We ran r²SCAN+U+rVV10 on VHfBr6 in P-31m, no. 162 (300 K) and found that its lattice thermal conductivity is 2.8 W/(m K), its isotopically pure lattice thermal conductivity is 2.8 W/(m K), its lattice thermal conductivity in 100 nm grains is 1.9 W/(m K), its lattice thermal diffusivity is 2.1 mm²/s, its isochoric heat capacity is 1.33 MJ/(m³ K) and its heat capacity weighted anharmonic linewidth percent of frequency is 2.2.
We ran HSE06 + SOC on electrons in the conduction band of LiH2AsO4 (lithium dihydrogen arsenate) in Pna2_1, no. 33 and found that its highest power factor over relaxation time (300 K) is 3.1 ×10¹⁰ W/(m K² s), its highest power factor over relaxation time (600 K) is 8.6 ×10¹⁰ W/(m K² s) and its highest power factor over relaxation time (900 K) is 16 ×10¹⁰ W/(m K² s).
We ran r²SCAN and r²SCAN+rVV10 on AgC3N2H6S in P-1 and found that its highest polar longitudinal frequency is 3497 cm-1.
When the (001) surface of Sr2Bi in I4/mmm (ending in Sr over Bi) is calculated with r²SCAN+rVV10, the tensile surface stress averaged over directions is 0.7 N/m.
We ran HISS on RhLaSiN in P4/nmm, no. 129 and found that its calculated band gap is 0.00 eV.
We ran DFT (r2SCAN) on Cr6V5Nb in Immm, no. 71 and found that its magnetisation is 0.31 T and its spin polarisation at Fermi level is -72 %.
When Ba vacancy in BaMg2Sb2 in P-3m1 is calculated with hybrid DFT (HSE06), the transition level above valence band (0/-1) is 0.03 eV, the transition level below conduction band (0/-1) is 1.33 eV, the transition level above valence band (-1/-2) is 0.12 eV and the transition level below conduction band (-1/-2) is 1.24 eV.
When Ti2CrAl2CuS8 in Cm, no. 8 is calculated with r²SCAN+U and HSE06, the elastic constant (C11) is 156 GPa, the elastic constant (C12) is 60.8 GPa, the elastic constant (C13) is 60.0 GPa, the elastic constant (C22) is 160 GPa, the elastic constant (C23) is 55.2 GPa and the elastic constant (C33) is 173 GPa.
We ran r²SCAN+rVV10 on Ti4Te5 in C2/m (remark: the magnetic order is undecided) and found that its net moment is 0.00 μB per atom.
We ran r²SCAN + SOC on electrons in the conduction band of SrS3 (strontium trisulfide) in P-42_1m, no. 113 and found that its highest power factor over relaxation time (300 K) is 17 ×10¹⁰ W/(m K² s), its highest power factor over relaxation time (600 K) is 44 ×10¹⁰ W/(m K² s) and its highest power factor over relaxation time (900 K) is 67 ×10¹⁰ W/(m K² s).
We ran DFT (r2SCAN) on RhSr8Si2O14 in C2, no. 5 and found that its net moment is 0.00 μB per atom.
When Bi2Pt7PdSb2 in I4/mmm, no. 139 is calculated with DFT (r2SCAN), the mean Bader basin volume (Pd) is 14.1 Å³, the mean Bader basin volume (Pt) is 20.2 Å³, the mean Bader basin volume (Bi) is 24.2 Å³ and the mean Bader basin volume (Sb) is 23.3 Å³.
We ran r²SCAN+D3(BJ) on Pt3SnTe8 in C2/m, no. 12 and found that its lowest optical phonon at the zone centre (negative if imaginary) is 31.26 cm⁻¹.
When GaMgLiP2 in Fdd2, no. 43 is calculated with DFT (r2SCAN), the calculated least direct gap is 1.76 eV.
When N in an interstitial position (N_i) in molybdenite (molybdenum disulfide) in P6_3/mmc, no. 194 (at the allowed chemical potentials that minimize its formation energy) is calculated with r²SCAN+rVV10 with HSE06 band edges, the formation energy with Fermi level at valence band top (charge +1) is 3.60 eV, the formation energy with Fermi level at valence band top (charge 0) is 3.50 eV and the formation energy with Fermi level at valence band top (charge -1) is 4.17 eV.
When the CsBr(100)/Ge(100) interface is calculated with r²SCAN+rVV10 with HSE06 band edges, the valence offset (film less substrate) is -3.55 eV and the conduction offset (film less substrate) is 1.35 eV.
When SnRh5Ge in P4/mmm, no. 123 is calculated with DFT (r2SCAN), the electrons per atom (filled shells, Rh 4d) is 8.3, the band centre from the Fermi level (filled shells, Rh 4d) is -2.52 eV, the electrons per atom (filled shells, Sn 5s) is 1.3, the band centre from the Fermi level (filled shells, Sn 5s) is -8.55 eV, the electrons per atom (filled shells, Sn 5p) is 2.5 and the band centre from the Fermi level (filled shells, Sn 5p) is -4.31 eV.
When CuAcTeO6 in P312, no. 149 is calculated with DFT (r2SCAN), the energy of formation is -1.82 eV per atom.
We ran MACE-MPA-0 (machine-learned potential) on ordered Hg0.25Zn0.75S0.5Se0.5 in Pm, no. 6 (+3% [100] uniaxial strain) (remark: without LO-TO splitting) and found that its top optical phonon is 284 cm⁻¹.
We ran DFT (r2SCAN) on Zn4Cu3Ir in Pmma, no. 51 and found that its colour CIELAB (L*) is 84, its colour CIELAB (a*) is 2, its colour CIELAB (b*) is 9 and its colour CIELAB (C*) is 9.
We ran DFT (r2SCAN) on the (001) surface of RuTi3O8 in Immm, no. 71 (top layer 2 O, then Ti3RuO4) and found that its work function is 5.91 eV.
We ran r²SCAN with HSE06 band edges on the TaAl3/CdZnTe2(001) metal-semiconductor junction (remark: this method failed its lab check) and found that its electron barrier is 0.00 eV and its hole barrier is 1.48 eV.
When VHfN2 in P-6, no. 174 is calculated with rev-vdW-DF2 (remark: doubtful: it includes the strain energy of another functional's geometry), the energy of formation is -1.35 eV per atom.
We ran r²SCAN+rVV10 with HSE06 band edges on the tetragonal GeO2(100)/CdTe(110) interface and found that its valence offset (film less substrate) is -3.76 eV and its conduction offset (film less substrate) is -1.31 eV.
When gamma-lithium iron(III) oxide is calculated with r²SCAN+U (remark: without LO-TO splitting), the top optical phonon is 534 cm⁻¹.
We ran hybrid DFT (HSE06) on the vacancy–Zn complex (V_As–Zn_Ga) in zinc-blende gallium arsenide (remark: shallow levels aren't counted) and found that its highest stable charge is 2 e.
When LaLuCu2O2Se2 in P4mm (-0.8% uniaxial strain along [100]) is calculated with hybrid DFT (HSE06), the calculated band gap is 2.13 eV.
We ran DFT (r2SCAN) on GaZnAu2Cu in P2_1/m, no. 11 and found that its nearest neighbours (Cu–Zn) is 2.58 Å, its nearest neighbours (Au–Ga) is 2.67 Å and its nearest neighbours (Cu–Au) is 2.67 Å.
When CsCl-type RuHf is calculated with DFT (r2SCAN), the bulk modulus is 209 GPa.
We ran DFT-PBEsol on AlBPSb in Pm, no. 6 (-3% equibiaxial strain in (001)) and found that its reflectance at 589 nm is 35.75 %, its refractive index at 589 nm is 3.752, its extinction coefficient at 589 nm is 0.882, its refractive index at 193 nm is 1.248 and its extinction coefficient at 193 nm is 2.758.
When CrBr2Cl in C2/m, no. 12 is calculated with r²SCAN + SOC, the orbital moments (spins along b, Br) is 0.004 μB.
We ran DFT (r2SCAN) on YZrTaN3 in P21/m and found that its elastic constant (C46) is -8.7 GPa.